DFT results

1. Ca1 Ge2 Pt1 Si1 (space group I4mm): r2SCAN spectral position of the reflectivity minimum 510 nm, dip reflectance 45 %
2. Au1 Ga5 Mg1 (space group P4/mmm): r2SCAN spectral position of the reflectivity minimum 570 nm, dip reflectance 75 %
3. Y3CuAu2 (space group P-3m1): r2SCAN spectral position of the reflectivity minimum 530 nm, dip reflectance 30 %
4. Hf1 Ir4 Mg1 Zn2 (space group P4/mmm): r2SCAN spectral position of the reflectivity minimum 650 nm, dip reflectance 47 %
5. Co2CrIn (space group Fm-3m): r2SCAN spectral position of the reflectivity minimum 460 nm, dip reflectance 47 %
6. Pt4 Rh1 Sc5 (space group P4/mmm): r2SCAN spectral position of the reflectivity minimum 450 nm, dip reflectance 18 %
7. As2 Sc1 Ti1 (space group R-3m): r2SCAN spectral position of the reflectivity minimum 530 nm, dip reflectance 41 %
8. Ca1 Pd1 Si2 Zn1 (space group I-4m2): r2SCAN spectral position of the reflectivity minimum 670 nm, dip reflectance 36 %